DFT results

## rhombohedral BiFeO3
HSE06 (on a learned potential's structures, which DFT didn't relax again where its forces were small, with any size correction from that potential's own relaxations, and in HSE06's lattice) results
migration barrier for interstitial Cu along the easiest path, by HSE06: 0.842 eV

## Th(TeO3)2 in P21/c
a search for hops corrected in HSE06 (with a learned potential, which alone relaxed some or all structures) results
migration barrier for interstitial Cu along the easiest path, by HSE06: 0.621 eV